First-principles data

Within r²SCAN, hexagonal Mg6PdBi2 intermetallic (P-62m, hexagonal) is found to have a mean Bader basin volume (Mg) of 8.1 Å³, a mean Bader basin volume (Pd) of 53.0 Å³ and a mean Bader basin volume (Bi) of 52.8 Å³. Ag2AuAl (P4/nmm) was studied in r²SCAN, where its mean Bader basin volume (Ag) equals 17.4 Å³, its mean Bader basin volume (Au) equals 24.7 Å³ and its mean Bader basin volume (Al) equals 7.2 Å³. Within r²SCAN, Y3ScIr8 (R3m) is found to have a mean Bader basin volume (Y) of 13.8 Å³, a mean Bader basin volume (Sc) of 11.0 Å³ and a mean Bader basin volume (Ir) of 19.8 Å³. Within r²SCAN, tetragonal magnesium rhodium aluminum boride (Mg2Rh5AlB2) (P4/mbm, tetragonal) is found to have a mean Bader basin volume (Mg) of 5.3 Å³, a mean Bader basin volume (Rh) of 19.1 Å³, a mean Bader basin volume (Al) of 5.8 Å³ and a mean Bader basin volume (B) of 7.3 Å³.